DFT results

DyCuGe (P63mc) / vdW-DF3-opt2 / ΔEf: -0.73 eV per atom